Calculated properties

crystal, symmetry, case, functional, result
GaCa, #63, -, r2SCAN, computed band gap 0.00 eV
YCu2GeSi, I4mm, -, r2SCAN, formation energy per atom -0.59 eV atom⁻¹
SnSi3, #42, (001) in-plane biaxial strain of +0.5%, PBEsol, bulk modulus B 67 GPa
NbFeMn2O6, #146, -, r2SCAN+U, ρ 5.27 g/cm³; decomposition energy ΔEd (compound minus competing phases) 22 meV/atom